DFT results

PbSe (space group P63mc), electron transport / HSE06 + spin-orbit coupling / Seebeck coefficient S at T = 300 K and doping concentration 1e+18 cm⁻³: -172 uV/K / Seebeck coefficient S at T = 300 K and doping concentration 1e+19 cm⁻³: -240 uV/K / Seebeck coefficient S at T = 300 K and doping concentration 1e+20 cm⁻³: -92 uV/K / Seebeck coefficient S at T = 300 K and doping concentration 1e+21 cm⁻³: -25 uV/K
La4Ge2As (space group I-42d) / r2SCAN / J_s: 0.034 T / electron spin polarisation at ε_F: 20 %
Al3Zr12Sc (space group P4/mmm) / r2SCAN / heat of formation: -0.2 eV per atom
PtY6Se4 (space group Cmcm) / r2SCAN / g(E_F): 0.41 per eV per atom
Sc6BiSe2S3 (space group C2/m) / r2SCAN / Bader volume averaged over Bi sites: 35.3 Å3 / Bader volume averaged over Sc sites: 11.4 Å3 / Bader volume averaged over Se sites: 29.9 Å3 / Bader volume averaged over S sites: 25.6 Å3
Ga3CuAs2Te2 (space group P-4m2), V_Te defect / r2SCAN+rVV10 with HSE06 band edges (remark: further charges may be stable) / unpaired electron count at charge -1: 1 / unpaired electron count at charge -2: 0.00
Al3Pt4MgY2 (space group P-4m2) / r2SCAN / shear modulus G: 36.1 GPa / Young's modulus: 99.1 GPa / Poisson's ratio σ: 0.37 / density: 9.53 g/cm³ / bulk modulus: 131 GPa / A_U: 0.92
Sc5KPo8 (space group C2/m) / r2SCAN+rVV10 / electric field gradient V_zz at K: 0.83 ×10²¹ V/m² / EFG asymmetry (K): 0.98 / size of the K NMR quadrupolar coupling C_Q: 1.22 MHz / maximum potassium nuclear quadrupole resonance (NQR) frequency: 0.698 MHz
CoAsS (space group Pca21) / r2SCAN / frequency of the most intense Raman mode: 259 1/cm / percentage of the total Raman spectral area in the strongest line: 15 / absolute Raman efficiency of the dominant peak: 2800 ×10⁻⁹ per cm per sr / Raman efficiency (total): 19000 ×10⁻⁹ per cm per sr / directionally averaged high-frequency permittivity: 18.54
IrZnF6 (space group P-31c) / HSE06 (remark: doubtful) / calculated energy band gap: 2.0 eV
La2Au2Zn3 (space group C2/m) / r2SCAN / width of the hyperbolic frequency range: 0.00 eV / average interband dielectric loss factor ε″ over the 800–2500 nm band: 49
Zn4HfSc (space group Pmmm) / r2SCAN / L* value: 75 / a* (CIELAB colour): 4 / b*: 7 / chroma in the CIE L*a*b* colour space: 8
Co2Yb (space group I41/amd) / HISS / near-Fermi-level density of states (DOS, window half-width ≈ 0.4 eV): 0.436 states/eV per atom / spin polarisation in the vicinity of the Fermi level: -61.35 % / maximum atom-resolved spin moment: 1.791 μB
Ra2SrCaBr8 (space group C2/m) / PBEsol / mean high-frequency relative permittivity: 3.461 / n_avg (long-wavelength limit, mean over directions): 1.861
ordered Sn0.75Ge0.25O2 (space group Immm) / r2SCAN / V/N: 11 Å³/atom
Mg7NiO8 (space group P4/mmm) / r2SCAN+U / one-dimensional rms displacement of Mg atoms at 0 K: 0.047 Å / one-dimensional rms displacement of Ni atoms at 0 K: 0.037 Å / one-dimensional rms displacement of O atoms at 0 K: 0.051 Å
MoLaO4 (space group C2/c), T = 600 K / r2SCAN+U / frequency below which phonons contribute 50% of κ_L: 67 1/cm / frequency below which phonons contribute 90% of κ_L: 443 1/cm
Ga5In2P6Sb (space group R3m) / PET-OMAD-S (machine-learned potential) / heat of formation: -0.3 eV per atom
Ca3BN3 (space group P4/mmm) / PBEsol / lowest zone-centre optic mode frequency (negative when imaginary): 106.6 1/cm
Sc2SrSiO6 (space group C2/c) / r2SCAN / heat of formation: -3.5 eV per atom
C14H13BClF2N3O (space group P-1) / r2SCAN+rVV10 / oxygen 2p occupation number per atom: 4.5 / occupied O 2p band center relative to the valence band maximum: -5.56 eV / nitrogen 2p occupation number per atom: 3.2 / occupied N 2p band center relative to the valence band maximum: -5.48 eV / chlorine 3p occupation number per atom: 5.0 / occupied Cl 3p band center relative to the valence band maximum: -4.40 eV
Pt2Hf3Se10 (space group C2/m), two-dimensional crystal, 2-layer / SevenNet-0+D3(BJ) (machine-learned potential) / cleaving energy: 0.5 J/m²
RhNi2Co2 (space group C2/m) / r2SCAN / ε_2 at 0.5 eV excluding the intraband (Drude) term: 115 / ε_2 at 0.75 eV excluding the intraband (Drude) term: 68 / ε_2 at 1 eV excluding the intraband (Drude) term: 52 / ε_2 at 1.25 eV excluding the intraband (Drude) term: 40 / ε_2 at 1.5 eV excluding the intraband (Drude) term: 33 / ε_2 at 2 eV excluding the intraband (Drude) term: 26
SnTi6Hf (space group Amm2) / r2SCAN / heat of formation: -0.1 eV per atom
Ta3BiK4O12 (space group Im-3m) / r2SCAN shifted to the HSE06 gap / refractive index extrapolated to infinite wavelength: 2.10 / clamped-ion dielectric permittivity ε(∞): 4.39 / index of refraction n for 589 nm light: 2.17 / energy at which direct absorption first reaches 1 per micrometre: 3.40 eV / calculated energy difference ΔE (absorption onset minus band gap): 1.09 eV / energy at which direct absorption first reaches 10 per micrometre: 4.20 eV
HfNi2Pd (space group P4/mmm) / r2SCAN / g(E_F): 0.22 per eV per atom
SnCu2Cl6 (space group R-3), two-dimensional crystal, 1 monolayer / LDA / surface electron affinity (EA): 5.3 eV
Sc2MgO4 (space group Fd-3m) / PBE0 / V/N: 12 Å³/atom
MnVP2O8 (space group P1) / r2SCAN+U / V/N: 12 Å³/atom
AuBrF6 (space group P21) / r2SCAN and r2SCAN+rVV10 / clamped-ion dielectric permittivity ε(∞): 2.83 / ionic part of the relative permittivity: 1.75 / n: 1.68 / birefringence Δn: 0.357 / reflectivity below the band gap: 0.065 / electronic part of the polarisability (α_el): 11.0 Å³ per formula unit
AgMg2InS4 (space group Cm) / HSE06 / calculated minimum direct energy gap: 1.72 eV / calculated band gap including spin-orbit coupling: 1.70 eV
LaFe2Si2 (space group I4/mmm), (001) surface, ending in half a plane of La over Si / r2SCAN / WF: 1.9 eV